Mo₂C on top of Si(100); r2SCAN with HSE06 band edges (remark: this method failed its lab check); n-type Schottky barrier: 0.42 eV; p-type Schottky barrier: 0.70 eV
Im-3m Na(110) on Cc Cu2SiSe3(010); r2SCAN+rVV10 with HSE06 band edges (remark: this method failed a lab check: a barrier's change between two metals on one substrate); n-type Schottky barrier: 0.155 eV; p-type Schottky barrier: 1.26 eV